We ran r²SCAN+rVV10 on CdN2H6F2 in C2/m, monoclinic and found that its unit cell volume (22 atoms) is 187.4 Å³. When wurtzite BAs in P6_3mc, hexagonal is calculated with PBEsol, the volume of the unit cell (4 atoms) is 54.55 Å³ and the volume per atom is 13.64 Å³. When LaY5Nb2O14 in C2/m is calculated with PBEsol, the unit cell volume is 575.3 Å³ and the number of atoms in the cell is 44. We ran r²SCAN on Tl2Sb in P-62m and found that its unit cell volume is 287.0 Å³, its number of formula units Z is 3 and its volume per atom is 31.89 Å³. When ZrLi2Br5Cl in Cc, monoclinic is calculated with r²SCAN, the cell volume V is 998.6 Å³ and the number of atoms in the cell is 36. When BaRuIrAs2 in I-4m2 is calculated with rev-vdW-DF2, the volume of the unit cell (Z = 2) is 213.7 Å³ and the volume per atom is 21.37 Å³. We ran BEEF-vdW on Ag7AsS6 in P213 and found that its cell volume V (Z = 4) is 1247 Å³. When PbSc in Fm-3m, cubic is calculated with r²SCAN+rVV10, the unit cell volume (Z = 4) is 210.6 Å³. We ran PBEsol on Sn2CGe in I-42d, tetragonal and found that its unit cell volume is 340.9 Å³, its number of atoms in the cell is 16 and its volume per atom is 21.31 Å³. When Ru2SrGe2 in I4/mmm, tetragonal is calculated with MACE-MPA-0 (machine-learned potential), the cell volume is 201.1 Å³ and the number of atoms in the cell is 10. We ran r²SCAN+rVV10 on GaY6Se3S2 in C2/m, monoclinic and found that its volume of the conventional unit cell is 556.6 Å³ and its number of formula units Z is 2. We ran r²SCAN on NaBaSb in P-62m and found that its unit cell volume (Z = 3) is 319.9 Å³.